## Os3Ti4 [I4/mmm], start: r²SCAN
G0W0 from r²SCAN results
lifetime of electrons at 2 eV by G0W0: 9.1 fs
inelastic mean free path of electrons at 2 eV by G0W0: 2.3 nm
lifetime of holes at 2 eV by G0W0: 10.6 fs
inelastic mean free path of holes at 2 eV by G0W0: 3.6 nm
inelastic mean free path of electrons at 5 eV by G0W0: 0.9 nm

## Hf3Sn [I4/mmm]
G0W0 from r²SCAN results
lifetime of electrons at 2 eV by G0W0: 4.3 fs
inelastic mean free path of electrons at 2 eV by G0W0: 1.7 nm
inelastic mean free path of electrons at 5 eV by G0W0: 0.5 nm
lifetime of holes at 2 eV by G0W0: 3.4 fs
inelastic mean free path of holes at 2 eV by G0W0: 0.9 nm

## TaTiC2 [R-3m]
G0W0 from r²SCAN results
lifetime of electrons at 2 eV by G0W0: 8.0 fs
inelastic mean free path of electrons at 2 eV by G0W0: 3.7 nm
inelastic mean free path of electrons at 5 eV by G0W0: 0.8 nm
lifetime of holes at 2 eV by G0W0: 14.5 fs
inelastic mean free path of holes at 2 eV by G0W0: 10.5 nm

## Cr3S4-type tricobalt tetraselenide, start: r²SCAN
G0W0 from r²SCAN results
lifetime of electrons at 2 eV by G0W0: 3.3 fs
inelastic mean free path of electrons at 2 eV by G0W0: 1.2 nm
lifetime of holes at 2 eV by G0W0: 2.7 fs
inelastic mean free path of holes at 2 eV by G0W0: 0.3 nm
inelastic mean free path of electrons at 5 eV by G0W0: 2.3 nm